DFT results

Q: What does r2SCAN+U give for CoRaTlF6 [F-43m, #216]?
A: The volume of the conventional unit cell (Z = 4) is 569.5 Å³.

Q: What does r²SCAN give for Zr6PaGdO16 [P1, #1]?
A: The unit cell volume is 296.9 Å³, the number of formula units Z is 1 and the volume per atom is 12.37 Å³.

Task: estimate the LDA result for IrTeF [P3m1, #156] (remark: doubtful: it relaxed to a cell whose proportions differ from the given one's by over 8%).
Answer: unit cell volume 51.75 Å³ and number of formula units Z 1

Task: estimate the N12 result for tetragonal Mn3Ge (remark: not the ground state).
Answer: unit cell volume 91.88 Å³ and number of atoms in the cell 8

Task: estimate the PBE+D3+SOC result for AlN [F-43m].
Answer: unit cell volume 84.52 Å³ and number of formula units Z 4

Task: estimate the r2SCAN+rVV10 result for AlCuPd2 [P4/mmm, #123].
Answer: volume of the unit cell (Z = 1) 53.75 Å³

Task: estimate the PET-OMat-S (machine-learned potential) result for Sc5Co4Ga [P4/mmm].
Answer: unit cell volume (10 atoms) 160.2 Å³

Q: What does r2SCAN+rVV10 give for H7ONGe2I6 [R3, #146]?
A: The conventional cell volume (hexagonal axes) is 1213 Å³ and the number of atoms in the cell is 51.